| Formula | Symmetry | Theory | Remark | Result |
|---|---|---|---|---|
| HgBe4Se5 | P21 | r2SCAN+rVV10 | - | unit-cell volume 759.6 Å³; number of atoms in the cell 40 |
| YTiCu | P4/nmm | MACE-MPA-0 (machine-learned potential) | - | unit cell volume 125.2 Å³; number of formula units Z 2 |
| triclinic Mn₃TiO₈ | P1̄, No. 2 | r2SCAN+U | - | unit cell volume 362.9 Å³; number of formula units Z 3 |
| cotunnite-type MnF2 | Pnma | GGA-PBEsol | not the ground state | unit-cell volume 130.7 Å³; number of atoms in the cell 12 |
| cubic W₃Mn | Pm3̄n, No. 223 | GGA-PBEsol | doubtful | unit cell volume 116.2 Å³; number of atoms in the cell 8; volume per atom 14.53 Å³ |
| delta-Pd₂Al₃ | - | r²SCAN | - | unit cell volume 79.50 Å³; number of atoms in the cell 5 |
| monoclinic (Cl₂O)(Cl₂)₂·H₂O | P2₁, No. 4 | r2SCAN+D4 | - | cell volume 410.8 Å³; number of formula units Z 2 |
| tetragonal Rb₂GeI₂Cl₂ | I4/mmm, No. 139 | r2SCAN+rVV10 | - | cell volume (14 atoms) 492.8 Å³ |
| trigonal Cd₄Zn₂S₃Te₃ | P3m1, No. 156 | r²SCAN | - | unit-cell volume (Z = 1) 333.0 Å³ |
| tetragonal LiBaGaP₂ | I4̄m2, No. 119 | RPBE | - | volume of the unit cell 224.4 Å³; number of atoms in the cell 10; volume per atom 22.44 Å³ |
| monoclinic Ca₂MoO₅ | C2, No. 5 | GGA-PBEsol | - | unit cell volume 237.3 Å³; number of formula units Z 2; volume per atom 14.83 Å³ |
| monoclinic WCr₂B₃ | C2/m, No. 12 | GGA-PBEsol | - | cell volume V (Z = 4) 214.8 Å³; volume per atom 8.950 Å³ |
| monoclinic MoO(OH)₂·H₂O | Pc, No. 7 | r2SCAN+U+rVV10 | - | unit cell volume 143.3 Å³; number of formula units Z 2 |
| tetragonal Ba₂CuUO₆ | I4/mmm, No. 139 | r2SCAN+U | - | unit cell volume (Z = 2) 297.4 Å³; volume per atom 14.87 Å³ |
| tetragonal ScPaF₈ | P422, No. 89 | r2SCAN+rVV10 | - | unit cell volume 118.0 Å³; number of atoms in the cell 10; volume per atom 11.80 Å³ |
| triclinic Na₂Ba₅Sr₁₀Si₃₂ | P1, No. 1 | r²SCAN | - | unit cell volume 1311 Å³; number of formula units Z 1; volume per atom 26.76 Å³ |